Within r²SCAN, Am2 F8 Rb1 (C2/m) is found to have a net magnetization of 0.0 μB/atom. Br4 Fr1 K1 Mn1 (P2_1/m) was studied in r²SCAN+U+rVV10, where its net magnetization equals 0.0 μB/atom. Within r²SCAN+U, Fe1 Ge2 O8 Pa1 (I-4m2) is found to have a net magnetization of 0.0 μB/atom. C1 Ge1 Tm3 (Cmcm) was studied in r²SCAN (remark: 4f moments left out; the magnetic order is undecided), where its net magnetization equals 0.2 μB/atom. Within GGA-PBEsol, Fe1 Ga1 Ir2 Pd1 Ti2 Zn1 (I2_12_12_1) (-2.4% uniaxial strain along [100]) is found to have a net magnetization of 0.0 μB/atom. Within r²SCAN, Al1 Bi2 Ti4 (I4/mcm) is found to have a net magnetization of 0.6 μB/atom. Within GGA-PBEsol, Ni1 Y2 (P3m1) is found to have a net magnetization of 0.0 μB/atom. Within r²SCAN+U, Mn2 Nb1 O24 P6 V3 (P1) is found to have a net magnetization of 0.0 μB/atom.